DFT results

monoclinic La₂SiO₅ in C2/c, No. 15, electron transport
functional: HSE06+SOC
Seebeck coefficient at 600 K (doping 1e+18 per cm³): -545 μV/K
Seebeck coefficient at 600 K (doping 1e+19 per cm³): -349 μV/K
Seebeck coefficient at 600 K (doping 1e+20 per cm³): -174 μV/K
Seebeck coefficient at 600 K (doping 1e+21 per cm³): -70 μV/K

(150)-oriented tetragonal Hf₃P surface in I4̄, No. 82
functional: r2SCAN meta-GGA
surface energy: 2.08 J/m²

cubic GaAs (110) on a tetragonal GeO₂ (110) substrate
functional: r2SCAN+rVV10
work of separation: 0.638 J/m²
shortest distance across: 1.93 Å
interface dipole: -1.56 eV

monoclinic Sr₂HgBiP in P2₁/m, No. 11
functional: r2SCAN+rVV10
sunlight absorbed by an opaque piece: 61 %
daylight through a 10 nm film: 30 %
width of hyperbolic range: 0.00 eV
mean interband ε2 from 800 to 2500 nm: 3.8

trigonal TlLaSnCl₆ in P3̄1c, No. 163
functional: r2SCAN+rVV10
field gradient Vzz (Tl): 3.18 ×10²¹ V/m²
field gradient's asymmetry (Tl): 0.00
field gradient Vzz (La): 4.04 ×10²¹ V/m²
field gradient's asymmetry (La): 0.00
quadrupole coupling size (La): 20.1 MHz
highest NQR line (La): 4.31 MHz

tetragonal La₂NiPtN in P4/mmm, No. 123
functional: r2SCAN meta-GGA
net moment: 0.10 μB per atom

monoclinic KCoMnS₃ in P2₁/m, No. 11
functional: r2SCAN shifted to the HSE06 gap
refractive index at long wavelengths: 2.72
electronic permittivity: 7.38
refractive index at 589 nm: 2.84
birefringence at long wavelengths: 0.786
birefringence at 589 nm: 2.038
onset of direct absorption at 1 per μm: 1.41 eV

monoclinic YBS₃ in P2₁/c, No. 14
functional: r2SCAN shifted to the HSE06 gap
refractive index at 589 nm (along b): 2.56
refractive index at 589 nm (nearly perpendicular to the bc plane): 2.58
refractive index at 589 nm (at 8° from c): 2.69

amorphous Nb48Hf30Ta14Ti8 oxide
functional: r2SCAN+rVV10
remark: a learned potential made the glass; this method failed its lab check; its conductivities tend to be low
Allen-Feldman thermal conductivity (600 K): 0.850 W/(m K)

monoclinic La₆Sb₃Se₂S in C2/m, No. 12
functional: r2SCAN+rVV10
reflectance (450 nm): 32 %
reflectance (550 nm): 29 %
reflectance (633 nm): 27 %
reflectance (650 nm): 27 %

orthorhombic NaFePO₄ in Pnma, No. 62
functional: r2SCAN+U
nearest neighbours (P–O): 1.54 Å
nearest neighbours (Fe–O): 2.02 Å
nearest neighbours (Na–O): 2.27 Å

quartz-type BPO₄ in P3₁21, No. 152
functional: r2SCAN meta-GGA
powder d: 0.49 pm/V
largest d with pump and harmonic polarised alike: 0.71 pm/V
Miller ratio: 0.101 pm/V

beta-TaON in P21/c
functional: r2SCAN meta-GGA
energy above hull: 0.0 meV/atom
cohesive energy: 7.37 eV/atom
density: 10.95 g/cm³
formation energy with spin-orbit coupling: -2.173 eV/atom

ZnMnO(AsO4) in Pnma
functional: HSE06 hybrid DFT
sizes of the largest moments within atomic spheres (Mn): 3.36 μB

trigonal LaAl₂Ge₂ in P3̄m1, No. 164
functional: r2SCAN meta-GGA
mean Bader basin volume (La): 23.6 Å³
mean Bader basin volume (Al): 10.0 Å³
mean Bader basin volume (Ge): 34.5 Å³

trigonal RbNaTiBr₆ in P312, No. 149
functional: r2SCAN+rVV10
electron mass (in the ab plane): 8.5 m_e
electron mass (along c): 12 m_e